Computed values

VNbO5 [No. 33] / DFT-r2SCAN / magnetic moment: 0.00 μB/formula unit
NiMn2Ge [No. 216] / DFT-r2SCAN / magnetic moment per formula unit: 0.47 μB
FeRhAl2 [P-3m1] / DFT-r2SCAN (remark: the magnetic order is undecided) / total magnetic moment: 2.61 μB per formula unit
BaNiF4 [Cmc21] / DFT-r2SCAN / net magnetic moment: 0.00 μB/formula unit